DFT results

| formula | space group | system | method | remark | result |
|---|---|---|---|---|---|
| monoclinic Cu2Au3Zn2 | C2/m, No. 12 | - | r2SCAN | - | energy of formation -0.1 eV/atom |
| rhombohedral SnP2S6 | R3, No. 146 | - | r2SCAN+rVV10 | - | volume 23 Å³/atom |
| monoclinic Sc6GaTe3S2 | C2/m, No. 12 | - | r2SCAN | - | field gradient Vzz (Ga) 0.86 ×10²¹ V/m²; field gradient's asymmetry (Ga) 0.24; quadrupole coupling size (Ga) 3.55 MHz; highest NQR line (Ga) 1.79 MHz; field gradient Vzz (S) -0.57 ×10²¹ V/m²; field gradient's asymmetry (S) 0.17 |
| triclinic YVS4 | P-1, No. 2 | external pressure of 3 GPa | LDA+U | - | volume 21 Å³/atom |
| monoclinic La2YScBi4 | P2/m, No. 10 | - | r2SCAN+rVV10 | - | shear modulus 32.3 GPa; Young's modulus 81.7 GPa; Poisson ratio 0.26; density 7.95 g/cm³; hydrostatic bulk modulus 57.3 GPa; universal anisotropy index 1.4 |
| TaFe2Zn | Fm-3m | - | r2SCAN | - | plasma frequency 3.38 eV; rms Fermi velocity 2.12 ×10⁵ m/s; resistivity times mean free path 10.9 ×10⁻¹⁶ Ω m² |
| monoclinic Cs4TlPu3O12 | C2/m, No. 12 | - | r2SCAN | - | energy of formation -2.3 eV/atom |
| PdAuGa4 | I41/amd | - | r2SCAN | - | reflectance (450 nm) 64 %; reflectance (550 nm) 55 %; reflectance (633 nm) 66 %; reflectance (650 nm) 68 % |
| K2Al2Si3O10 | Fdd2 | - | r2SCAN shifted to the HSE06 gap | - | onset of direct absorption at 1 per μm 7.34 eV; theoretical onset above band gap 0.80 eV; onset of direct absorption at 10 per μm 8.26 eV; direct absorption at 589 nm 0.00 per μm; efficiency of an ideal solar cell 0.5 μm thick by direct absorption 0.0 % |
| trigonal TaMo3CN3 | P3m1, No. 156 | Cl at the C position (Cl_{C}), 1 in every 4 substituted | r2SCAN | - | lattice constant a 2.905 Å; lattice constant c 11.59 Å; mean distance from the doped site to its 6 nearest neighbours 2.345 Å; change in volume per atom 2.499 % |
| SrCaHgPb | F-43m | - | r2SCAN shifted to the HSE06 gap | - | refractive index at long wavelengths 8.58; electronic permittivity 73.6; refractive index at 589 nm 1.42; onset of direct absorption at 1 per μm 0.37 eV; theoretical onset above band gap 0.04 eV; onset of direct absorption at 10 per μm 0.48 eV |
| monoclinic Sr3ScP3 | P21/c, No. 14 | Mn at the Sc position (Mn_{Sc}), growth conditions giving the lowest defect formation energy | r2SCAN+rVV10 with HSE06 band edges | further charges may be stable | formation energy with Fermi level at valence band top (charge -1) 1.67 eV |
| tetragonal CaTl2SiSe4 | I-42m, No. 121 | - | HSE06 | - | theoretical band gap 1.5 eV |
| SiC(110) (F-43m) on a cubic SiGe(110) substrate | - | - | r2SCAN+rVV10 with HSE06 band edges | - | valence offset (film less substrate) -1.90 eV; conduction offset (film less substrate) -0.683 eV |
| hexagonal TiH2Cl3 | P63/mmc, No. 194 | - | r2SCAN+U+rVV10 | - | gap slope with pressure -38.5 meV/GPa; theoretical gap slope with log volume 0.39 eV; theoretical least direct gap slope with log volume 0.39 eV; log moment slope with log volume 0.23; hydrostatic bulk modulus 10.0 GPa |
| monoclinic RhPt3Cu | P21/m, No. 11 | - | r2SCAN | - | mean spins with what they induce (Rh) 1.07 μB |
| MgCu2-type NdPt2(100) on top of tetragonal Sn(100) | - | - | r2SCAN+rVV10 | - | work of separation 2.30 J/m²; shortest distance across 2.67 Å; contact potential 0.282 eV |
| monoclinic Sn3TeS3Se2 | Cm, No. 8 | - | r2SCAN+D3(BJ) | - | lowest optical phonon at the zone centre (negative if imaginary) 52.53 cm⁻¹ |
| Mg3CdSe4 | P-4m2 | - | PBEsol+SOC | - | lowest optical phonon at the zone centre (negative if imaginary) 44.31 cm⁻¹ |
| Zr2Pb | I4/mcm | - | OFR2 | - | volume 23 Å³/atom |
| tetragonal LaCoRuGe2 | I-4m2, No. 119 | - | r2SCAN | - | field gradient Vzz (La) -10.7 ×10²¹ V/m²; field gradient's asymmetry (La) 0.00; quadrupole coupling size (La) 53.3 MHz; highest NQR line (La) 11.4 MHz; field gradient Vzz (Co) -2.17 ×10²¹ V/m²; field gradient's asymmetry (Co) 0.00 |
| hexagonal Hf5Si3 | P63/mcm, No. 193 | (10-11) surface, terminated by 2 Hf over Si and, on the other side, terminated by Si over Hf | r2SCAN | - | mean surface energy 2.24 J/m²; mean tensile surface stress averaged over directions 1.9 N/m |
| monoclinic C14H10N4O6 | P21/c, No. 14 | - | r2SCAN+SOC | - | r2SCAN gap with the coupling 1.92 eV |
| hexagonal YScCSe | P-6m2, No. 187 | - | r2SCAN | - | energy of formation -1.4 eV/atom |